EAM (force field) predicts that MoNi in P4/nmm (remark: doubtful: it relaxed to a cell whose proportions differ from the given one's by over 8%) has a unit cell volume (Z = 2) of 55.26 Å³.

DFT (r2SCAN) gives Co3Ti in R-3m, rhombohedral (remark: doubtful) a volume of the unit cell (hexagonal axes) of 418.1 Å³, a number of formula units Z of 9 and a volume per atom of 11.61 Å³.

hybrid DFT (HSE06) gives IrAg in Pm-3m a cell volume (Z = 1) of 30.93 Å³.

r2SCAN+U gives InV3O9 in C2/c a conventional cell volume (Z = 4) of 870.0 Å³.

DFT (PBEsol) gives AlCuGa2IrNi in I4mm, tetragonal a unit cell volume of 308.2 Å³ and a number of formula units Z of 4.

r2SCANh gives AlKS2 in I-4m2, tetragonal a conventional cell volume of 180.8 Å³, a number of atoms in the cell of 8 and a volume per atom of 22.60 Å³.

DFT (PBEsol) gives LiBaSb in P-6m2 a unit-cell volume (3 atoms) of 92.47 Å³ and a volume per atom of 30.82 Å³.

r2SCAN+rVV10 gives Zn2ScTe4 in P-3m1 a unit cell volume of 205.8 Å³ and a number of formula units Z of 1.